{"compound": "MoNiSi2", "space_group": "P4/nmm, #129", "method": "OFR2", "near-Fermi-level density of states (DOS, window half-width ≈ 0.2 eV) [states/eV per atom]": 0.233}
{"compound": "HfRhNiCu", "space_group": "Pmmm, #47", "method": "DFT (LDA)", "near-Fermi-level density of states (DOS, window half-width ≈ 0.2 eV) [states/eV per atom]": 0.301, "Fermi velocity averaged over the Fermi surface [10⁵ m/s]": 2.872}
{"compound": "NiAu2In2", "space_group": "P-3m1, #164", "method": "DFT (LDA)", "near-Fermi-level density of states (DOS, window half-width ≈ 0.2 eV) [states/eV per atom]": 0.551}
{"compound": "La6CO5", "space_group": "C2/m", "system": "(010) surface, 10.9 Å film", "method": "DFT-PBEsol", "near-Fermi-level density of states (DOS, window half-width ≈ 0.2 eV) [states/eV per atom]": 0.614}
{"compound": "Ti2WAl", "space_group": "P4/mmm, #123", "method": "DFT-r2SCAN", "near-Fermi-level density of states (DOS, window half-width ≈ 0.2 eV) [states/eV per atom]": 0.546, "Fermi velocity averaged over the Fermi surface [10⁵ m/s]": 4.188, "polycrystalline shear modulus in the Voigt-Reuss-Hill approximation [GPa]": 78.95, "Hill Young's modulus E_H [GPa]": 202.1, "C11 [GPa]": 247.7, "C12 [GPa]": 122.4}
{"compound": "Hf2Pd3Au4", "space_group": "C2/m", "system": "+2.4% uniaxial strain along [010]", "method": "DFT-r2SCAN", "near-Fermi-level density of states (DOS, window half-width ≈ 0.2 eV) [states/eV per atom]": 0.321, "strain energy E_s [meV/atom]": 3.175, "longitudinal stress in uniaxial tension (+) or compression (−) [GPa]": 2.479}
{"compound": "La6Pt2Au", "space_group": "P-31m", "method": "BLYP", "near-Fermi-level density of states (DOS, window half-width ≈ 0.2 eV) [states/eV per atom]": 1.828}
{"compound": "NbMn2Ga", "space_group": "Fm-3m, #225", "method": "r2SCAN+rVV10", "near-Fermi-level density of states (DOS, window half-width ≈ 0.2 eV) [states/eV per atom]": 0.605, "Fermi velocity averaged over the Fermi surface [10⁵ m/s]": 4.025, "spin polarization ratio near the Fermi energy [%]": 1.87, "largest local spin magnetic moment μ_spin [Bohr magnetons]": 3.424}
{"compound": "Nb5Se4", "space_group": "I4/m, #87", "system": "+1.5% [100] uniaxial strain", "method": "GFN1-xTB (tight binding)", "near-Fermi-level density of states (DOS, window half-width ≈ 0.2 eV) [states/eV per atom]": 1.509}
{"compound": "TaAl2", "space_group": "P6422, #181", "method": "DFT-PBEsol", "near-Fermi-level density of states (DOS, window half-width ≈ 0.2 eV) [states/eV per atom]": 0.671}
{"compound": "WCu3", "space_group": "Fm-3m", "system": "-3.6% biaxial strain in the (001) plane, other dimensions held", "method": "r2SCAN-L", "near-Fermi-level density of states (DOS, window half-width ≈ 0.2 eV) [states/eV per atom]": 0.553, "Fermi velocity averaged over the Fermi surface [10⁵ m/s]": 3.596, "strain energy E_s [meV/atom]": 47.06, "mean in-plane normal stress in the tension-positive convention [GPa]": -17.39}
{"compound": "RuPt4Zn", "space_group": "P4/mmm, #123", "method": "PBEsol+SOC", "near-Fermi-level density of states (DOS, window half-width ≈ 0.2 eV) [states/eV per atom]": 0.831}
{"compound": "LaRhAsO", "space_group": "P4/nmm, #129", "method": "DFT-PBEsol", "near-Fermi-level density of states (DOS, window half-width ≈ 0.2 eV) [states/eV per atom]": 0.526, "polycrystalline shear modulus in the Voigt-Reuss-Hill approximation [GPa]": 48.27, "Hill Young's modulus E_H [GPa]": 125.1, "C11 [GPa]": 193.6, "C12 [GPa]": 66.63, "C13 [GPa]": 76.00}
{"compound": "TiNb4", "space_group": "C2/m, #12", "system": "+0.8% [100] uniaxial strain", "method": "DFT-HSE06", "near-Fermi-level density of states (DOS, window half-width ≈ 0.2 eV) [states/eV per atom]": 1.010, "strain energy E_s [meV/atom]": 0.492, "longitudinal stress in uniaxial tension (+) or compression (−) [GPa]": 1.280}
{"compound": "Sn3Zn2SeTe4", "space_group": "R3m, #160", "method": "DFT (LDA)", "near-Fermi-level density of states (DOS, window half-width ≈ 0.2 eV) [states/eV per atom]": 0.134}
{"compound": "NbIrCu4", "space_group": "F-43m, #216", "method": "DFT (LDA)", "remark": "doubtful: the average over energy may be far from the value at the Fermi level itself, and can even change the other way", "near-Fermi-level density of states (DOS, window half-width ≈ 0.2 eV) [states/eV per atom]": 0.223}
{"compound": "NiPt2Cu3", "space_group": "Pmmm", "method": "DFT (LDA)", "near-Fermi-level density of states (DOS, window half-width ≈ 0.2 eV) [states/eV per atom]": 0.891, "spin polarization ratio near the Fermi energy [%]": -27.63, "largest local spin magnetic moment μ_spin [Bohr magnetons]": 0.546}
{"compound": "Hf3SSe2Te3", "space_group": "R3, #146", "system": "atomically thin sheet, 2L", "method": "DFT-PBEsol", "near-Fermi-level density of states (DOS, window half-width ≈ 0.2 eV) [states/eV per atom]": 0.228}
{"compound": "Ti2AgCu3", "space_group": "P3m1, #156", "system": "(11-20) facet, 4.0 Å thick film", "method": "vdW-DF2", "near-Fermi-level density of states (DOS, window half-width ≈ 0.2 eV) [states/eV per atom]": 0.972}
{"compound": "NiWAs2", "space_group": "P63/mmc, #194", "system": "at the lattice parameters of NiWP2", "method": "DFT-r2SCAN", "near-Fermi-level density of states (DOS, window half-width ≈ 0.2 eV) [states/eV per atom]": 0.232, "polycrystalline shear modulus in the Voigt-Reuss-Hill approximation [GPa]": 132.1, "Hill Young's modulus E_H [GPa]": 346.3, "C11 [GPa]": 413.1, "C12 [GPa]": 232.8, "C13 [GPa]": 246.7}
{"compound": "CrCo2", "space_group": "Cmcm, #63", "system": "(001)-plane biaxial strain: +2%", "method": "optB86b-vdW", "near-Fermi-level density of states (DOS, window half-width ≈ 0.2 eV) [states/eV per atom]": 1.176}
{"compound": "scandium disilicide", "space_group": "Cmcm, #63", "system": "at the lattice parameters of ScGe2", "method": "HSEsol", "near-Fermi-level density of states (DOS, window half-width ≈ 0.2 eV) [states/eV per atom]": 0.313}
{"compound": "CoGa2Al6", "space_group": "P-62m", "method": "DFT-HSE06", "near-Fermi-level density of states (DOS, window half-width ≈ 0.2 eV) [states/eV per atom]": 0.226}
{"compound": "WTa3", "space_group": "Cmmm", "method": "rev-vdW-DF2", "near-Fermi-level density of states (DOS, window half-width ≈ 0.2 eV) [states/eV per atom]": 1.060, "Fermi velocity averaged over the Fermi surface [10⁵ m/s]": 4.979}
{"compound": "Ti5ZnSn2", "space_group": "I4/mmm, #139", "system": "at the lattice parameters of Ti5ZnGa2", "method": "DFT-r2SCAN", "near-Fermi-level density of states (DOS, window half-width ≈ 0.2 eV) [states/eV per atom]": 0.888}
{"compound": "AgCuCl6", "space_group": "R-3, #148", "method": "DFT-PBEsol", "near-Fermi-level density of states (DOS, window half-width ≈ 0.2 eV) [states/eV per atom]": 0.783}
{"compound": "TaCo2", "space_group": "Fd-3m, #227", "system": "-3% [111] uniaxial strain", "method": "DFT-PBEsol", "near-Fermi-level density of states (DOS, window half-width ≈ 0.2 eV) [states/eV per atom]": 1.403, "spin polarization ratio near the Fermi energy [%]": -17.04, "largest local spin magnetic moment μ_spin [Bohr magnetons]": 0.409, "strain energy E_s [meV/atom]": 14.78, "longitudinal stress in uniaxial tension (+) or compression (−) [GPa]": -13.03}
{"compound": "CuNiCo4", "space_group": "F-43m, #216", "system": "at the lattice parameters of TiNiCo4", "method": "DFT (LDA)", "near-Fermi-level density of states (DOS, window half-width ≈ 0.2 eV) [states/eV per atom]": 1.624, "spin polarization ratio near the Fermi energy [%]": -73.07, "largest local spin magnetic moment μ_spin [Bohr magnetons]": 1.671}
{"compound": "platinum", "space_group": "R-3m, #166", "method": "AM05", "near-Fermi-level density of states (DOS, window half-width ≈ 0.2 eV) [states/eV per atom]": 1.852, "Fermi velocity averaged over the Fermi surface [10⁵ m/s]": 3.518}
{"compound": "WNi", "space_group": "Pmma", "method": "DFT-r2SCAN", "near-Fermi-level density of states (DOS, window half-width ≈ 0.2 eV) [states/eV per atom]": 0.767, "Fermi velocity averaged over the Fermi surface [10⁵ m/s]": 3.638}
{"compound": "HfRhGe", "space_group": "P-62m", "method": "DFT-r2SCAN", "near-Fermi-level density of states (DOS, window half-width ≈ 0.2 eV) [states/eV per atom]": 0.574}
{"compound": "SrIn5", "space_group": "Cmmm", "system": "(100) surface, 7.0 Å film", "method": "DFT-HSE06", "remark": "doubtful", "near-Fermi-level density of states (DOS, window half-width ≈ 0.2 eV) [states/eV per atom]": 0.400}